Formula	Space group	Functional	DOS(E_F) [per eV per atom]
Ba6Sr3Zn	P21/m	DFT-r2SCAN	0.79
YPd3Au4	Immm	DFT-r2SCAN	0.35
Ba2PdAg	Fm-3m	DFT-r2SCAN	0.50
Y3Mg3PdCuAl	P-6	DFT-r2SCAN	0.82
AgSb₅	Cmmm, #65	r2SCAN+rVV10	0.37
Ca₂Pd₆As₃	P6̄2m, #189	DFT-r2SCAN	0.24
Ca₃Pd₂In₃	P6̄2m, #189	DFT-r2SCAN	0.48
Nb₆FePd	I4/mmm, #139	DFT-r2SCAN	1.01
Ca₂Fe₂O₇	Imma, #74	r2SCAN+U	0.17
Hf₄Zr₂In₃N₃	C2/c, #15	DFT-r2SCAN	0.36
Sc₃Ni₃In	Cmcm, #63	DFT-r2SCAN	0.61
Sc2CoPtGa4	Amm2	DFT-r2SCAN	0.51